- CsCuRuF6 [C2/c]: r2SCAN meta-GGA unit cell volume (36 atoms) 575.3 Å³
- La8AsSe4S3 [R-3m]: r²SCAN+rVV10 unit cell volume (hexagonal axes) 1307 Å³, number of formula units Z 3
- Dy3Cr2Si2As [Cmcm]: DFT (PBE) unit cell volume (32 atoms) 622.1 Å³
- TiPtAu [P4/nmm]: r²SCAN+SOC unit cell volume 96.63 Å³, number of formula units Z 2
- ZnCd3Se4 [P-43m]: PET-OMAD-S (machine-learned potential) unit cell volume 212.8 Å³, number of formula units Z 1
- Ba2GeTe4 [P21/m]: r2SCAN meta-GGA unit cell volume 545.0 Å³, number of formula units Z 2, volume per atom 38.93 Å³
- VMoMnFeAl [R3m]: r2SCAN meta-GGA unit cell volume (hexagonal axes, Z = 3) 205.7 Å³
- Pb4HgSe2Te3 [I4mm]: DFT (PBEsol) unit cell volume 604.9 Å³, number of atoms in the cell 20, volume per atom 30.25 Å³
- monoclinic SiAs: SCAN+rVV10 unit cell volume (Z = 12) 546.9 Å³, volume per atom 22.79 Å³
- CdZn3Se2Te2 [Pmm2]: Stillinger-Weber (force field) unit cell volume 213.6 Å³, number of formula units Z 1
- Ga5AlSb6 [P3m1]: DFT (PBEsol) unit cell volume 344.1 Å³, number of atoms in the cell 12, volume per atom 28.68 Å³
- C4H3N3 [Pc]: PET-OMat-S+D3(BJ) (machine-learned potential) unit cell volume 220.1 Å³, number of atoms in the cell 20, volume per atom 11.01 Å³
- HfTiZr2Se8 [I-42m]: DFT (PBE) unit cell volume 575.0 Å³, number of atoms in the cell 24
- RuB [P-6m2]: r2SCAN meta-GGA unit cell volume 20.12 Å³, number of formula units Z 1
- LaRu2RhB2 [Cmmm]: BLYP unit cell volume 172.8 Å³, number of formula units Z 2, volume per atom 14.40 Å³
- ordered HgS0.6Te0.4 [R3m]: Stillinger-Weber (force field) unit cell volume (hexagonal axes) 844.1 Å³, number of atoms in the cell 30
- La4SnPb3O4 [I4mm]: SevenNet-0 (machine-learned potential) unit cell volume (Z = 2) 597.0 Å³
- Sc6Cu5Zn [Cmmm]: PET-MAD-S 1.6 (machine-learned potential) unit cell volume (24 atoms) 414.8 Å³, volume per atom 17.28 Å³
- TaPd6Ag [P4/mmm]: r2SCAN meta-GGA unit cell volume (8 atoms) 123.0 Å³, volume per atom 15.37 Å³
- Th2CuAgAs2O2 [P-4m2]: r2SCAN meta-GGA unit cell volume (Z = 1) 140.1 Å³
- PdAuAgIn [I-4m2]: AM05 unit cell volume 135.0 Å³, number of atoms in the cell 8
- MoSi2-type Hf2Cu [I4/mmm]: r2SCAN meta-GGA unit cell volume 110.7 Å³, number of formula units Z 2, volume per atom 18.45 Å³
- Mo3VS8 [Imm2]: r²SCAN+D3(BJ) unit cell volume (Z = 2) 422.7 Å³
- UAu2Al2 [P4/nmm]: r2SCAN meta-GGA unit cell volume 199.1 Å³, number of formula units Z 2